r2SCAN+rVV10 gives C12H8N2O7S (Cc) an E_above_hull of 466 meV atom⁻¹, a cohesive energy of 5.00 eV/atom and a ρ_calc of 1.72 g/cm³.
r2SCAN+rVV10 predicts that Tl2AgBr3Cl (Amm2) has an E_above_hull of 72 meV atom⁻¹, a cohesive energy of 2.67 eV/atom, a ρ_calc of 5.74 g/cm³ and a heat of formation with spin-orbit effects included of -0.671 eV/atom.
r2SCAN+rVV10 gives C16H12Br2N4Zn (P-1) an E_above_hull of 266 meV atom⁻¹, a cohesive energy of 5.04 eV/atom and a ρ_calc of 2.02 g/cm³.
r2SCAN+U predicts that Na2CeYF8 (I-4m2) has an E_above_hull of 27 meV atom⁻¹ and a ρ_calc of 4.26 g/cm³.
r2SCAN+rVV10 predicts that ordered Hg0.5Zn0.5Te (P-4m2) has an E_above_hull of 11 meV atom⁻¹, a cohesive energy of 2.19 eV/atom, a ρ_calc of 6.93 g/cm³ and a heat of formation with spin-orbit effects included of -0.342 eV/atom.
r2SCAN+rVV10 predicts that Sr6SbP2I3 (C2/m) has an E_above_hull of 10 meV atom⁻¹, a cohesive energy of 3.80 eV/atom, a ρ_calc of 4.21 g/cm³ and a heat of formation with spin-orbit effects included of -1.632 eV/atom.
r2SCAN+U+rVV10 gives V2O2(OH)3 (Cm) an E_above_hull of 6 meV atom⁻¹ and a ρ_calc of 3.60 g/cm³. Experimentally, V2O2(OH)3 (häggite, C2/m) has a density of 3.53 g/cm³ (from X-ray cell).
r2SCAN meta-GGA gives EuSc2Se4 (Pnma) an E_above_hull of 0.0 meV atom⁻¹, a cohesive energy of 5.00 eV/atom and a ρ_calc of 5.44 g/cm³.